Calculated properties

LaCuSi (P6̄m2), cell parameters taken from LaZnSi by DFT-HSE06 → net spin moment 0.06 Bohr magnetons per atom
barium hexafluoroantimonate (P1̄) by r2SCAN+rVV10 → energy above the convex hull 0.0 meV atom⁻¹, crystal binding energy relative to isolated atoms 4.17 eV per atom, density 4.86 g/cc, ΔHf (incl. SOC) -2.931 eV per atom
stannite Cu2CdGeSe4 (I-42m), +2.4% uniaxial strain along [110] by DFT-PBEsol → E(ε) − E(0) 2.602 meV atom⁻¹, uniaxial stress (tension positive) 1.652 GPa
PdNi4Ag (F-43m) by EAM (force field) (remark: without LO-TO splitting) → highest optical phonon frequency at Γ 397 cm⁻¹
BaZnOS(010) with a NaCl(100) overlayer by r2SCAN+rVV10 → ideal work of separation 0.426 J/m^2, minimum distance across the interface d_min 2.78 Å, interfacial dipole -1.57 eV
Ruddlesden–Popper Sr₃Ti₂O₇ (I4/mmm), vanadium-for-titanium substitution by DFT-HSE06 → spectral width of the emission at T = 300 K (h⁺ capture, initial q = 0) 0.71 eV
K₅V₃O₁₀ (P4₁2₁2) by DFT-r2SCAN → bulk elastic modulus 33 GPa
Ni₂BeB₃ (P6₃/mmc) by DFT-r2SCAN → formation energy per atom 0.04 eV per atom